Simulation summary

At the r2SCAN+rVV10 level, Tl2Ca(CO3)2 (R-3m) shows a field gradient Vzz (Tl) of 11.6 ×10²¹ V/m², a field gradient's asymmetry (Tl) of 0.00, a field gradient Vzz (Ca) of 1.03 ×10²¹ V/m², a field gradient's asymmetry (Ca) of 0.00, a quadrupole coupling size (Ca) of 1.02 MHz and a highest NQR line (Ca) of 0.218 MHz.
According to r2SCAN+rVV10, Sb4 U3 (I$\bar{4}$3d, No. 220) has a reflectance (450 nm) of 47 %, a reflectance (550 nm) of 48 %, a reflectance (633 nm) of 49 % and a reflectance (650 nm) of 48 %.
According to r2SCAN+rVV10 with HSE06 band edges, a F-on-S substitution (FS) in Al4 Cd1 S1 Sb4 (R3m, No. 160) has a transition level above valence band (+1/-1) of 0.79 eV and a transition level below conduction band (+1/-1) of 0.55 eV.
At the r2SCAN level, Ag1 As1 O6 Se1 (P312, No. 149) (300 K) shows a median free path (heat carriers) of 9.1 nm, a median speed (heat carriers) of 2.9 km/s and a median lifetime (heat carriers) of 2.6 ps.